AlSiO3 (P-31m, No. 162) by r²SCAN → unit cell volume 112.9 Å³, number of formula units Z 2
Ge4Te3S (C2/m, No. 12) by r2SCAN+rVV10 → unit-cell volume 857.0 Å³, number of formula units Z 4
CuAl3 (P4/mmm) by EAM (force field) → unit cell volume (Z = 1) 62.19 Å³, volume per atom 15.55 Å³
CoKCsO3 (Ama2, No. 40) by r²SCAN → volume of the conventional unit cell 478.6 Å³, number of atoms in the cell 24